[GGA-PBE] K2NaAlAs2 (Ibam): unit-cell volume = 670.9 Å³, number of atoms in the cell = 24
[non-SCC DFTB (tight binding)] 21R-carborundum (R3m, rhombohedral): conventional cell volume (hexagonal axes) = 442.7 Å³, number of atoms in the cell = 42, volume per atom = 10.54 Å³
[GGA-PBEsol] BaSrAg2P2 (P-3m1, trigonal): unit cell volume = 142.5 Å³, number of formula units Z = 1, volume per atom = 23.75 Å³
[GGA-PBEsol] cubic lithium iodide: conventional cell volume (8 atoms) = 205.6 Å³
[r2SCAN+rVV10] Pd3Sn (Pmmn, orthorhombic): unit cell volume = 126.3 Å³, number of formula units Z = 2
[GGA-PBE] rhombohedral chromic sulfide: unit cell volume (hexagonal axes) = 505.5 Å³, number of formula units Z = 6
[r²SCAN] Na2PdC2 (P-3m1): unit cell volume (Z = 1) = 89.55 Å³
[GGA-PBEsol] Na4AlGaF10 (C2/m, monoclinic) (remark: doubtful: it relaxed to a cell whose proportions differ from the given one's by over 8%): cell volume V (32 atoms) = 407.0 Å³
[GGA-PBEsol] WHf4C5 (R-3m): volume of the unit cell (hexagonal axes, Z = 3) = 352.2 Å³, volume per atom = 11.74 Å³
[r²SCAN] Ho2Zn17 (P63/mmc, hexagonal): conventional cell volume = 582.5 Å³, number of atoms in the cell = 38
[r²SCAN] Tl2HgSnS4 (C2): cell volume (16 atoms) = 439.7 Å³
[GGA-PBEsol] IrPt (R-3m, rhombohedral): cell volume (hexagonal axes) = 87.00 Å³, number of formula units Z = 3
[r²SCAN] Ca2BiIrO8 (Cmmm, orthorhombic): volume of the conventional unit cell = 333.8 Å³, number of atoms in the cell = 24, volume per atom = 13.91 Å³
[OFR2] CoTeO (P4/nmm, tetragonal): unit-cell volume (Z = 2) = 103.7 Å³
[r2SCAN+rVV10] 1T-ZrSe2 (P-3m1): unit cell volume = 76.83 Å³, number of formula units Z = 1
[r²SCAN] GaAl4PAs4 (Imm2, orthorhombic): unit cell volume = 446.8 Å³, number of formula units Z = 2